DFT results

Q: What does r2SCAN give for SrSn (space group Cmcm)?
A: The Sr 4d partial density of states at the Fermi level per eV per Sr atom is 0.40, the Sn 5s partial density of states at the Fermi level per eV per Sn atom is 0.029 and the Sn 5p partial density of states at the Fermi level per eV per Sn atom is 0.27.